Computed values

YAlN2 in Pm was studied in PET-OMat-S (machine-learned potential), where its cell volume V equals 145.9 Å³ and its number of atoms in the cell equals 12.

Within DFT (r2SCAN), SnIrSe in P21/c, monoclinic is found to have a volume of the conventional unit cell of 244.6 Å³, a number of atoms in the cell of 12 and a volume per atom of 20.38 Å³.

Within r²SCAN+rVV10, Li8Zn4GaGe2VS16 in I-4 is found to have a conventional cell volume of 1267 Å³ and a number of atoms in the cell of 64.

LaGaOSe2 in Aem2, orthorhombic was studied in DFT-PBEsol, where its unit cell volume (20 atoms) equals 419.1 Å³ and its volume per atom equals 20.95 Å³.

V4Au5 in I4/mmm, tetragonal was studied in DFT-PBEsol, where its cell volume (Z = 2) equals 275.6 Å³.

Within DFT (r2SCAN), Mg6SSe5 in R3, rhombohedral is found to have a volume of the unit cell (hexagonal axes, Z = 3) of 923.6 Å³ and a volume per atom of 25.66 Å³.

ilmenite TiFeO3 in R-3, rhombohedral was studied in DFT (LDA), where its unit-cell volume (hexagonal axes, 30 atoms) equals 293.5 Å³.

ZrCoSi in P4/nmm was studied in DFT (r2SCAN), where its unit cell volume (Z = 2) equals 89.40 Å³.

WC-type ZrTe was studied in WC, where its volume of the conventional unit cell (2 atoms) equals 46.65 Å³ and its volume per atom equals 23.32 Å³.

Within DFT-PBEsol, Mn4Rh4Bi3Sb in P-43m is found to have a unit cell volume (Z = 1) of 229.9 Å³.

Within DFT-PBEsol, Ti4C3N in R-3m, rhombohedral is found to have a unit cell volume (hexagonal axes) of 235.2 Å³ and a number of atoms in the cell of 24.

Pb3Sn2SeTe4 in R-3m, rhombohedral was studied in SCAN, where its volume of the conventional unit cell (hexagonal axes, Z = 3) equals 968.3 Å³.